Formula; Symmetry; System; Functional; Remark; Hole mass (harmonic mean over directions) [m_e]
AsS (arsenic monosulfide); C2/c, #15; at 3 GPa; r2SCAN+D3(BJ); -; 0.686
C7H6Cl4N2O2; Cc, #9; at 2 GPa; r2SCAN+D3(BJ); doubtful: two programs disagree under rVV10; 5.072
CaMnCl6; R-3, #148; -; SCAN+rVV10; doubtful; 1.982
PdGeS2Te; C2/m, #12; -; HSE06; -; 0.677